Simulation summary

Calculations on Mg5Rh6Ge [Immm] with DFT-r2SCAN yield a hull distance of 0.0 meV/atom, a crystal binding energy relative to isolated atoms of 4.34 eV atom⁻¹, an electronic DOS g(EF) of 0.36 per eV per atom, a band-structure Sommerfeld coefficient γ_band of 10.3 mJ/(mol K²) and a volumetric mass density of 7.78 g/cc. With DFT-PBEsol, we obtain for half-Heusler VCoSn [F-43m] a lowest ω_opt(Γ) (< 0 if imaginary) of 228.5 cm⁻¹, a mean coefficient of linear thermal expansion at T = 300 K of 7.942 ppm/°C, a Grüneisen parameter at 300 K of 1.640, a heat capacity Cp at 300 K of 69.09 J/(mol K), a S_298.15 of 84.78 J/(mol K) and a Δn (ne − no) of 0.000. With PBEsol+DMFT, we obtain for HfMoZr4N6 [Pm] (+2.4% uniaxial strain parallel to [001]) an electronic specific heat coefficient of 9.41 mJ/(mol K²). Calculations on GaSe2 [P-1] with r²SCAN+rVV10 yield a heat capacity at 50 K and constant volume of 28.2 J/(mol K), a heat capacity at 100 K and constant volume of 50.1 J/(mol K), a heat capacity at 200 K and constant volume of 66.3 J/(mol K), a heat capacity at 298 K and constant volume of 70.8 J/(mol K), a heat capacity at 600 K and constant volume of 73.8 J/(mol K) and a heat capacity at 1000 K and constant volume of 74.4 J/(mol K).